Simulation summary

Compound; Space group; Case; Functional; Remark; Result
monoclinic ZrO2; -; Si replacing Zr neighboring Cl replacing O; PBE0; the host may rearrange around Cl_O–Si_Zr(+3); ε(3+/+) − Ev 0.88 eV
BaCaPt2Zn2; P-3m1; -; r2SCAN meta-GGA; -; "Im ε_inter at ħω = 3 eV 10; Im ε_inter at ħω = 5 eV 4.5"
Co6Ni5Ir intermetallic; #65; -; r2SCAN meta-GGA; -; "average Bader volume of Co 10.4 Å3; average Bader volume of Ni 10.8 Å3; average Bader volume of Ir 16.2 Å3"
Rb2AsPSe6; #44; -; HLE16; doubtful; "orientationally averaged electronic relative permittivity εr,∞ 3.821; isotropically averaged refractive index n(λ → ∞) 1.955"
BaAg2O2; I41/amd; interstitial O, in equilibrium with the phases into which the crystal would decompose; r²SCAN with HSE06 band edges; further charges may be stable; "formation energy at the VBM for charge state 0 1.36 eV; formation energy at the VBM for charge state -1 3.03 eV; formation energy at the VBM for charge state -2 4.88 eV"
olivine-type Mg2SnS4; -; Al replacing Sn, optimal growth conditions for forming the defect; r²SCAN with HSE06 band edges; -; "formation energy at the VBM for charge state +1 0.90 eV; formation energy at the VBM for charge state 0 1.03 eV; formation energy at the VBM for charge state -1 1.79 eV"
V2AlC MAX phase; -; at T = 300 K; r2SCAN meta-GGA; -; "median heat-carrier MFP 83 nm; median group velocity of heat-carrying phonons 3.3 km/s; median phonon scattering time for heat-carrying modes 23 ps"
Cd2Ge2AsP3; #5; -; r2SCAN meta-GGA; -; highest polar longitudinal optical phonon frequency 386 cm^-1
Nb2V2Pt intermetallic; #6; Pm ordering, 52% unlike pairs; DFT (PBEsol); -; enthalpy of formation -0.20 eV per atom
Sc4TiN5 (scandium titanium nitride); #139; -; r²SCAN+DMFT at 600 K with a fixed double counting; -; magnetic-ion contribution to the states at the poorer edge of the DMFT gap (0 if there is no gap or a wide band sets it) 0.00 %
Ta2V0.75Mg0.25O6; #136; substitutionally disordered alloy; r²SCAN+U; -; cell volume per atom 11.6 Å3/atom
Ba2AlTe4 (barium aluminum telluride); #11; -; r²SCAN+SOC; The undoped crystal's own electrons and holes change the coefficient by 10 μV/K or more up to 10²⁰ per cm³ at 300 K, up to 10²¹ at 600 K and up to 10²¹ at 900 K, and the second set's often at heavier doping and lower temperature too. Those values, of which some even have their sign reversed, hang on the overlap, and on giving electrons and holes the same relaxation time. r2SCAN can close a real gap. HSE06 gives these bands no gap; "thermopower S (undoped, best-conducting direction, 300 K) -12 uV/K; thermopower S (undoped, best-conducting direction, 600 K) 0 uV/K; thermopower S (undoped, best-conducting direction, 900 K) 0 uV/K; Seebeck coeff. (intrinsic, 2nd most conductive direction, 300 K) -14 uV/K; Seebeck coeff. (intrinsic, 2nd most conductive direction, 600 K) 6 uV/K; Seebeck coeff. (intrinsic, 2nd most conductive direction, 900 K) 15 uV/K"
2D heterostructure phosphorene/CdPSe3; -; -; r²SCAN+rVV10; -; "interlayer binding energy 15.42 meV Å⁻²; interlayer spacing 3.533 Å; dipole-induced potential step at the interface 0.052 eV"
LiGaH3 (lithium gallium hydride); #14; -; r2SCAN meta-GGA; -; "electric field gradient Vzz at Li 0.097 ×10²¹ V/m²; asymmetry parameter η of the Li EFG tensor 0.48; magnitude of e²qQ/h at the Li site 0.094 MHz; Li NQR frequency ν_NQR (highest line) 0.049 MHz; electric field gradient Vzz at Ga 6.22 ×10²¹ V/m²; asymmetry parameter η of the Ga EFG tensor 0.97"
BeSnAsP; #24; Sb replacing Sn; DD-RSH-CAM; -; "ε(+/0) − Ev 1.11 eV; Ec − ε(+/0) 0.29 eV; ε(0/−) − Ev 1.38 eV; Ec − ε(0/−) 0.02 eV"
RuRhZnSn; F-43m; -; r2SCAN meta-GGA; -; "stiffness matrix element C11 305 GPa; stiffness matrix element C12 148 GPa; stiffness matrix element C44 105 GPa"
YNiCu intermetallic; #51; -; r2SCAN meta-GGA; -; "R(450 nm) 55 %; R(550 nm) 59 %; R(633 nm) 60 %; R(650 nm) 60 %"
YMn7O12 (yttrium manganese oxide); #204; -; r²SCAN+U; -; magnetization M 1.40 μB/atom
C9H7N7; #7; -; r²SCAN+rVV10; -; enthalpy of formation 0.10 eV per atom
Cu2MnSnSe3S; #8; -; r²SCAN shifted to the HSE06 gap; -; "static index of refraction (electronic only) 3.02; ε∞ 9.15; n at 589 nm 3.19; optical anisotropy Δn in the long-wavelength limit 0.174; optical anisotropy Δn (589 nm) 0.456; threshold energy for direct absorption of 1 per micrometer 1.00 eV"
Cr2AlC; R-3m; -; r2SCAN meta-GGA; -; DOS at EF 0.33 per eV per atom
Li3CrV2Se6 (lithium chromium vanadium selenide); #12; -; r2SCAN meta-GGA; -; magnetization M 0.58 μB/atom
USiS; P4/nmm; +2.4% biaxial strain in the (001) plane; r2SCAN meta-GGA; -; magnetization M 0.75 μB/atom
amorphous Al0.61Hf0.34Si0.05O1.695; -; -; r2SCAN meta-GGA; a learned potential made the glass; total dielectric constant (electronic + ionic) 12.012
monoclinic LaTaO4; #14; N replacing O, Wyckoff position 4e (0.33, 0.67, 0.95), at the chemical potential limit most favorable to the defect; r²SCAN with HSE06 band edges; -; "formation energy at the VBM for charge state +3 -4.36 eV; formation energy at the VBM for charge state +2 -2.31 eV; formation energy at the VBM for charge state 0 2.10 eV; formation energy at the VBM for charge state -1 3.94 eV"
TaW3Se8; P-6m2; -0.8% biaxial strain in the (0001) plane; GFN1-xTB (tight binding); -; cell volume per atom 18.5 Å3/atom
BaRu4As12 (barium ruthenium arsenide); #204; -; r2SCAN meta-GGA; -; "occupation n_5p per Ba atom 5.9; occupied Ba 5p band center relative to the Fermi level -12.85 eV; occupation n_4d per Ru atom 7.5; occupied Ru 4d band center relative to the Fermi level -1.82 eV; occupation n_4s per As atom 1.7; occupied As 4s band center relative to the Fermi level -10.62 eV"
Al2SnO5 (aluminum tin oxide); #63; -; r2SCAN meta-GGA; -; cell volume per atom 10.9 Å3/atom
La2SiTe; #123; -; r²SCAN+rVV10; -; total DOS at the Fermi energy calculated with SOC 0.28 per eV per atom
K3Au3Sb2 (potassium gold antimonide); #166; H at an interstitial site, optimal growth conditions for forming the defect; r²SCAN+rVV10 with HSE06 band edges; -; "formation energy at the VBM for charge state +1 0.74 eV; formation energy at the VBM for charge state 0 1.76 eV; formation energy at the VBM for charge state -1 2.90 eV"
RuSbS; #14; -; HSE06+SOC; -; "thermopower S (undoped, best-conducting direction, 900 K) 443 uV/K; Seebeck coeff. (intrinsic, 2nd most conductive direction, 900 K) 548 uV/K; thermopower S at 900 K (undoped, direction of third-highest electrical conductivity) 177 uV/K"
SmCrS3 (samarium chromium sulfide); #62; -; r2SCAN meta-GGA; -; "Néel temperature TN with the 4f magnetic moments neglected 139 K; magnetic ordering temperature in the mean-field approximation with 4f moments omitted 261 K; spin-wave bandwidth 61 meV; slowest spin-wave velocity vsw 7.3 km/s"